Task: estimate the r2SCAN result for K2ZnGe2O6 (C222_1).
Answer: unit-cell volume (Z = 4) 676.7 Å³ and volume per atom 15.38 Å³

Task: estimate the GFN1-xTB (tight binding) result for Pb4SnSe3Te2 (R-3m).
Answer: conventional cell volume (hexagonal axes) 800.8 Å³ and number of atoms in the cell 30

Task: estimate the PBEsol result for TiCoPtAl (Pmma).
Answer: conventional cell volume (8 atoms) 108.5 Å³

Q: What does HSEsol give for AgAl27Sn14Te14 (P1)?
A: The volume of the unit cell (Z = 1) is 1651 Å³ and the volume per atom is 29.49 Å³.